First-principles data

crystal  symmetry  system  method  remark  result
RbTmO2  R-3m  at 600 K  r2SCAN  -  median free path of the heat carriers 8.8 nm; median vg (heat carriers) 2.5 km/s; κ-weighted median phonon relaxation time 3.7 ps
BiMo2F11  Ibam  -  r²SCAN+U  -  EFG Vzz (Bi) -4.40 ×10²¹ V/m²; ηQ(Bi) 0.10; Bi quadrupolar coupling magnitude 44.9 MHz; highest NQR transition frequency for Bi 7.48 MHz; EFG Vzz (Mo) 13.2 ×10²¹ V/m²; ηQ(Mo) 0.76
W3Mg6O14N  #8  close pair  HSE06  doubtful: two programs disagree under PBEsol  E_int of the pair (< 0 for attraction) -2.617 eV
Co2Ni7Pt2  C2/m  -  r²SCAN + spin-orbit coupling  -  theoretical (BH)_max 158 kJ/m³; spin magnetisation 0.89 T
Dy2Be2GeO7  P-421m  -  r²SCAN shifted to the HSE06 gap  -  n(0) 1.83; clamped-ion dielectric permittivity ε(∞) 3.36; index of refraction at 589 nm 1.85; optical birefringence (λ → ∞) 0.030; double refraction for 589 nm light 0.032; reciprocal dispersive power 58
Y6AlSb2  P-62m  -  r²SCAN+rVV10  -  elastic constant C11 115 GPa; elastic constant C12 44.6 GPa; elastic constant C13 41.9 GPa; elastic constant C33 88.1 GPa; elastic constant C44 42.8 GPa
BAl2N3  Cc  +1% biaxial strain in the (100) plane  PBEsol  -  cell volume per atom 8.9 Å^3/atom
RuO3  R-3c  -  r²SCAN+rVV10  the magnetic order is undecided  highest magnetic moment on any atom 0.58 μB; magnetization 0.00 T; abs(P(EF)) 0.00 %; E(lowest non-FM order) − E(FM) -3 meV per magnetic atom